Simulation summary

cobalt nickel silicide CoNi₇Si₈ (P1̄, #2), v_Ni⁰ defect, Wyckoff 2i, x = 0.29, y = 0.6, z = 0.38, nickel-rich growth by r²SCAN → unrelaxed formation energy E_f 2.33 eV, ΔM_tot 0.0 Bohr magnetons